Computed values

compound & symmetry & theory & result & experimental value \\
\hline
CdF$_{2}$ & I4$_{1}$/amd & r2SCAN+D4 & volumetric mass density 4.85 g/cm3 & CdF2 (Fm-3m): density = 6.33 g/cm³ (298 K) \\
K$_{2}$NaTi$_{3}$Se$_{8}$ & R-3m & DFT-r2SCAN & volumetric mass density 3.78 g/cm3; energy relative to competing phases 78 meV atom⁻¹; energy of cohesion 3.90 eV atom⁻¹; DOS(E$_{F}$) 0.34 per eV per atom & - \\
Mn$_{3}$RuH & Cmcm & DFT-r2SCAN & volumetric mass density 7.74 g/cm3; energy relative to competing phases 33 meV atom⁻¹; energy of cohesion 3.75 eV atom⁻¹; DOS(E$_{F}$) 0.47 per eV per atom & - \\
CaIn2AsP & P-3m1 & r2SCAN+rVV10 & volumetric mass density 4.90 g/cm3; energy relative to competing phases 4 meV atom⁻¹; energy of cohesion 3.59 eV atom⁻¹ & - \\
CsI & Fm-3m & DFT-r2SCAN & volumetric mass density 3.65 g/cm3; energy relative to competing phases -262 meV atom⁻¹; energy of cohesion 2.74 eV atom⁻¹ & CsI (CsCl type, Pm-3m): density = 4.51 g/cm³; CsI (Pm-3m): cohesive energy = 534 kJ/mol (heats of formation) \\
V3O4 & I41md & r2SCAN+U & volumetric mass density 4.77 g/cm3; energy relative to competing phases -15 meV atom⁻¹ & - \\
CaWO$_{4}$ & I4$_{1}$/amd & DFT-r2SCAN & volumetric mass density 5.30 g/cm3; energy relative to competing phases 55 meV atom⁻¹; energy of cohesion 6.39 eV atom⁻¹ & CaWO4 (scheelite, I41/a): density = 6.119 g/cm³ (single crystal, 298 K) \\
LiVSe$_{2}$ & P6$_{3}$/mmc & DFT-r2SCAN & volumetric mass density 5.01 g/cm3; energy relative to competing phases 47 meV atom⁻¹; energy of cohesion 3.94 eV atom⁻¹ & - \\
PbZrCl$_{2}$ & P-3m1 & r2SCAN+rVV10 & volumetric mass density 6.25 g/cm3; energy of cohesion 4.39 eV atom⁻¹; DOS(E$_{F}$) 0.205 per eV per atom & - \\
MgHf$_{2}$Ta$_{4}$Rh$_{4}$ & R-3m & DFT-PBE & volumetric mass density 13.42 g/cm3; energy relative to competing phases 56 meV atom⁻¹; energy of cohesion 6.87 eV atom⁻¹; DOS(E$_{F}$) 0.74 per eV per atom & - \\
BaSn$_{3}$Sb$_{2}$ & P-3m1 & r2SCAN+rVV10 & volumetric mass density 6.70 g/cm3; energy of cohesion 3.37 eV atom⁻¹; DOS(E$_{F}$) 0.419 per eV per atom & - \\
Sr$_{3}$Sn$_{2}$GeTe$_{6}$ & Pm & r2SCAN+rVV10 & volumetric mass density 5.29 g/cm3; energy relative to competing phases 45 meV atom⁻¹; energy of cohesion 3.74 eV atom⁻¹ & - \\
CsMgPO4 & P21/c & DFT-r2SCAN & volumetric mass density 3.50 g/cm3; energy relative to competing phases -51 meV atom⁻¹; energy of cohesion 5.18 eV atom⁻¹ & - \\
SrB2O3F2 & P321 & DFT-r2SCAN & volumetric mass density 4.19 g/cm3; energy of cohesion 6.22 eV atom⁻¹ & - \\
CrRuCl$_{6}$ & C2 & r2SCAN+U+rVV10 & volumetric mass density 3.42 g/cm3; energy relative to competing phases 8 meV atom⁻¹ & - \\
CaAl$_{2}$Si$_{2}$ & P-3m1 & DFT-r2SCAN & volumetric mass density 2.38 g/cm3; energy relative to competing phases -68 meV atom⁻¹; energy of cohesion 4.08 eV atom⁻¹; DOS(E$_{F}$) 0.09 per eV per atom & - \\